Computed values

crystal; symmetry; functional; result
alpha-Al2S3; -; PET-OMAD-S+D3(BJ) (machine-learned potential); volume of the conventional unit cell (Z = 6) 594.0 Å³
monoclinic CoHf2O5; No. 9; r2SCAN+U; conventional cell volume (32 atoms) 393.0 Å³
trigonal Ta2W3Ti4; No. 164; MACE-MPA-0 (machine-learned potential); "unit cell volume (Z = 1) 149.1 Å³; volume per atom 16.56 Å³"
W2MoSe9; Cmmm; PBE; "cell volume 787.9 Å³; number of atoms in the cell 24; volume per atom 32.83 Å³"
AgAuIn4; I422; SG4; cell volume V (12 atoms) 259.2 Å³
monoclinic K2Nb3F9; No. 12; r2SCAN; "conventional cell volume 906.1 Å³; number of atoms in the cell 56"
tetragonal Si3C; No. 115; PBEsol+D3(BJ); "unit cell volume 56.98 Å³; number of atoms in the cell 4"
orthorhombic AmBS3; No. 33; r2SCAN; "unit cell volume (Z = 4) 402.6 Å³; volume per atom 20.13 Å³"
rhombohedral Ag2Ni3In; No. 166; r2SCAN+rVV10; "conventional cell volume (hexagonal axes) 258.7 Å³; number of atoms in the cell 18; volume per atom 14.37 Å³"
rhombohedral Co2PdNi2; No. 166; r2SCAN; unit cell volume (hexagonal axes, Z = 3) 175.3 Å³
LiMnZnAs2; I-4; r2SCAN; "unit cell volume 392.6 Å³; number of formula units Z 4"
LuSiB3O8; Pna21; r2SCAN; "cell volume 483.6 Å³; number of formula units Z 4; volume per atom 9.300 Å³"